Computed values

[DFT-PBEsol] ZrSi3O8 in P2/m: conventional cell volume = 108.3 Å³, number of atoms in the cell = 12
[DFT-r2SCAN] LiMn2FeC in P4/mmm: cell volume V (Z = 1) = 63.55 Å³, volume per atom = 12.71 Å³
[rev-vdW-DF2] PdAgBr6 in C2/m: unit cell volume = 452.5 Å³, number of formula units Z = 2
[PBE+D3(BJ)] W2MoS3Se3 in Cm: unit cell volume (Z = 2) = 335.3 Å³, volume per atom = 18.63 Å³
[PET-OMat-S (machine-learned potential)] Ir4C in Pm-3m: volume of the conventional unit cell = 67.51 Å³, number of atoms in the cell = 5
[PET-OMAD-S (machine-learned potential)] AgAlS2 in P3m1: unit cell volume (Z = 1) = 71.51 Å³
[r²SCAN+U] Mg2FeO2(BO3) in Pbam: volume of the conventional unit cell = 343.1 Å³, number of formula units Z = 4
[DFT-r2SCAN] AgFeO3 in R-3c: unit-cell volume (hexagonal axes, 30 atoms) = 309.3 Å³, volume per atom = 10.31 Å³
[DFT-HSE06] Pb2O3 in Pnma: unit-cell volume = 296.2 Å³, number of atoms in the cell = 20
[optB88-vdW] LaSc3As4 in Pm-3m: cell volume V = 187.6 Å³, number of formula units Z = 1, volume per atom = 23.45 Å³
[vdW-DF-C09] Y2In in P63/mmc: cell volume V (6 atoms) = 163.5 Å³
[DFT-PBE] HfZrTi2O8 in I-4: cell volume V = 261.9 Å³, number of atoms in the cell = 24